DFT-PBEsol predicts that K2CsP [Fm-3m, no. 225] (remark: doubtful) has a hole mass (harmonic mean over directions) of 0.828 m_e.
DFT-r2SCAN predicts that ordered Hg0.125Zn0.875Te [Pm, no. 6] has a hole mass (harmonic mean over directions) of 0.242 m_e.
DFT-PBEsol gives Al2InAs2Sb [I-4m2, no. 119] a hole mass (harmonic mean over directions) of 0.128 m_e, a shear modulus (Hill average) of 31.14 GPa, a Young's modulus (Hill average) of 79.58 GPa, an elastic constant C11 of 107.8 GPa and an elastic constant C12 of 26.01 GPa.
DFT (LDA) predicts that TiSi2C3 [I-4m2, no. 119] has a hole mass (harmonic mean over directions) of 0.708 m_e, a shear modulus (Hill average) of 83.26 GPa, a Young's modulus (Hill average) of 220.2 GPa, an elastic constant C11 of 418.8 GPa and an elastic constant C12 of 52.43 GPa.
LDA (VWN) gives AgBaSF [P4/nmm, no. 129] a hole mass (harmonic mean over directions) of 0.738 m_e.
PBE+D3(BJ) predicts that HgCdPCl [Pmm2, no. 25] (-1.2% isotropic strain within the (010) plane) (remark: doubtful) has a hole mass (harmonic mean over directions) of 0.470 m_e.
DFT (LDA) gives Ga3AlSb4 [R3m] (remark: doubtful: the gap is so narrow that the bands may be inverted) a hole mass (harmonic mean over directions) of 0.046 m_e.
DFT (LDA) gives Ba4Cl5F3 [P-43m, no. 215] (remark: doubtful) a hole mass (harmonic mean over directions) of 1.561 m_e.
optB86b-vdW gives ordered In0.5Sc0.5N [R3m, no. 160] a hole mass (harmonic mean over directions) of 0.940 m_e.
DFT-PBEsol predicts that ordered Cd0.5Zn0.5Se [Cm, no. 8] ((001) plane strained biaxially by -2.4%, remaining dimensions unchanged) has a hole mass (harmonic mean over directions) of 0.219 m_e and a mean in-plane stress, positive in tension of -3.344 GPa.
optB88-vdW gives SeO2 [P41212] a hole mass (harmonic mean over directions) of 9.032 m_e.
DFT-PBE predicts that MgZn4O5 [R-3m] (+3.38% shear strain between [0001] and [11-20]) has a hole mass (harmonic mean over directions) of 1.104 m_e, an energy relative to the unstrained cell of 2.062 meV/atom and a shear stress of 1.926 GPa.